| formula | space group | theory | electron density of states mass [m_e] | effective density of conduction states at 300 K [per cm³] | distance to the next conduction band of its spin [eV] | hole mass [m_e] | hole density of states mass [m_e] | effective density of valence states at 300 K [per cm³] |
|---|---|---|---|---|---|---|---|---|
| OsOCl$_{3}$ | P4$_{2}$/mnm, no. 136 | r2SCAN+rVV10 | 9.1 | 6.9e+20 | 0.00 | 1.2 | 6.1 | 3.8e+20 |